DFT results

Task: estimate the r2SCAN+U result for Ca2MnSbO6 (space group P-1, No. 2) (temp. 600 K).
Answer: phonon thermal conductivity (κph) 3.0 W/m-K, isotopically pure lattice thermal conductivity 3.0 W/m-K, lattice thermal conductivity including grain-boundary scattering (100 nm grains) 2.6 W/m-K, lattice heat diffusivity 0.91 mm²/s, ρc_v 3.29 MJ/(m³ K) and heat-capacity-weighted anharmonic linewidth-to-frequency ratio in percent 4.7

Task: estimate the DFT-r2SCAN result for Be2TeSe (space group I-42d, No. 122) (temp. 600 K).
Answer: phonon thermal conductivity (κph) 20 W/m-K, isotopically pure lattice thermal conductivity 24 W/m-K, lattice thermal conductivity including grain-boundary scattering (100 nm grains) 10 W/m-K, lattice heat diffusivity 10 mm²/s, ρc_v 1.98 MJ/(m³ K) and heat-capacity-weighted anharmonic linewidth-to-frequency ratio in percent 0.90